Tb$_2$GeCl$_2$ (P$\bar{3}$m1) was studied in r2SCAN+D4, where its unit-cell volume (5 atoms) equals 133.5 Å³ and its volume per atom equals 26.70 Å³.
Within PBEsol, corundum-type titanium(III) oxide (R$\bar{3}$c) is found to have a unit-cell volume (hexagonal axes) of 305.8 Å³ and a number of formula units Z of 6.
the copper iridium sulfide CuIrS$_2$ (P2$_1$/m) was studied in N12 (remark: doubtful), where its unit cell volume (8 atoms) equals 144.1 Å³ and its volume per atom equals 18.01 Å³.
Within AM05, the Cu-Ag-Sn compound CuAg$_4$Sn (C2/m) is found to have a unit cell volume of 203.5 Å³ and a number of atoms in the cell of 12.
Within r2SCAN, the lanthanum yttrium iridium silicide LaYIr$_4$Si$_4$ (P4/mmm) is found to have a unit cell volume (Z = 1) of 170.2 Å³ and a volume per atom of 17.02 Å³.
Within r2SCAN, La5Sc3Ti3O18 (P-1) is found to have a volume of the conventional unit cell of 751.7 Å³ and a number of formula units Z of 2.
Zn$_3$Sb$_2$As$_4$ (P2$_1$) was studied in r2SCAN+rVV10, where its cell volume V (Z = 4) equals 891.4 Å³.
Within rVV10, Ti2VSe6 (C2/m) is found to have a volume of the unit cell (Z = 2) of 405.8 Å³.
Within r2SCAN, KFe10Ge4As (P4/m) is found to have a unit-cell volume of 242.4 Å³, a number of atoms in the cell of 16 and a volume per atom of 15.15 Å³.
TlI (thallium iodide) (I4/m) was studied in r2SCAN+rVV10, where its cell volume (Z = 8) equals 701.1 Å³.
the Sr-Rh-Ga compound SrRhGa (P2$_1$3) was studied in r2SCAN+rVV10, where its cell volume V (12 atoms) equals 286.3 Å³.
Ga$_2$Al$_2$As$_3$P (Pm) was studied in MACE-MPA-0 (machine-learned potential), where its unit cell volume equals 183.5 Å³ and its number of formula units Z equals 1.